Simulation summary

Task: estimate the DFT (r2SCAN) result for BeCdO2 (space group No. 115).
Answer: unit cell volume (4 atoms) 42.85 Å³